When ZnNi2O4 (space group I4_1/a, tetragonal) is calculated with Boltzmann equation in r²SCAN+U (remark: without scattering by spins), the ratio of the best direction's lattice thermal conductivity to the worst's at 300 K by the Boltzmann equation in r2SCAN+U is 1.06, the lattice thermal conductivity in its worst direction at 300 K by the Boltzmann equation in r2SCAN+U is 21.54 W/(m K) and the mean lattice thermal conductivity at 300 K by the Boltzmann equation in r2SCAN+U is 21.97 W/(m K).
We ran Boltzmann equation in r²SCAN+U on MgCoF6 (space group R-3) (remark: without scattering by spins) and found that its ratio of the best direction's lattice thermal conductivity to the worst's at 300 K by the Boltzmann equation in r2SCAN+U is 1.38, its lattice thermal conductivity in its worst direction at 300 K by the Boltzmann equation in r2SCAN+U is 7.78 W/(m K) and its mean lattice thermal conductivity in r2SCAN+U at 300 K is 8.76 W/(m K).